Simulation summary

La3S3Sn (C2) | r2SCAN+rVV10 | unit-cell volume (28 atoms): 726.6 Å³
MoSSe (P-6m2) | DFT-LDA | unit-cell volume (6 atoms): 109.1 Å³
HfNaTe3Zr (R3m) | DFT (PBEsol) | unit-cell volume (hexagonal axes): 455.0 Å³ | number of formula units Z: 3
CaSc2Te4 (I422) | B1WC | unit-cell volume: 456.9 Å³ | number of atoms in the cell: 14
Y4ZrAs5 (I4/m) | r2SCAN meta-GGA | unit-cell volume (Z = 2): 472.0 Å³
AlInNSb (P3m1) | DFT (PBEsol) | unit-cell volume (Z = 1): 85.42 Å³ | volume per atom: 21.36 Å³
HfNiS3 (P3m1) | r2SCAN+rVV10 | unit-cell volume: 1501 Å³ | number of formula units Z: 16
CoCuO2 (C2/m) | r2SCAN+U | unit-cell volume: 79.20 Å³ | number of formula units Z: 2
Ba2ZrSnO6 (P4/mmm) | DFT (PBE) | unit-cell volume: 149.2 Å³ | number of atoms in the cell: 10 | volume per atom: 14.92 Å³
W3Nb2 (I4/mmm) | DFT (PBEsol) | unit-cell volume (Z = 2): 163.1 Å³
AsBiRu (P2_1/c) | r2SCAN meta-GGA | unit-cell volume (Z = 4): 254.8 Å³
La6UN8 (Fm-3m) | r2SCAN meta-GGA | unit-cell volume: 1138 Å³ | number of formula units Z: 4 | volume per atom: 18.97 Å³